CsKTlSb (Amm2) | HSE06 | calculated E_g: 0.7 eV
InHCl (I4/mmm) | DD-r2SCANH | calculated E_g: 4.5 eV
Ge₂SeTe (Pmn2₁), -1.2% isotropic strain within the (010) plane | HSE06 | calculated E_g: 0.6 eV
Al₃Pt₄Mn (R3̄m) | r2SCAN | calculated E_g: 0.0 eV
Ni₄PtMn₃Fe (Imm2) | BEEF-vdW (remark: not the ground state) | calculated E_g: 0.0 eV
AlCoRhMn (P4₂/mmc) | LDA | calculated E_g: 0.0 eV
TiKCl₃ (P1) | r2SCAN+U+rVV10 | calculated E_g: 1.8 eV
Mg₅S₄Te (I4̄m2), -2% isotropic strain within the (001) plane | r2SCAN+D3(BJ)-ATM | calculated E_g: 2.1 eV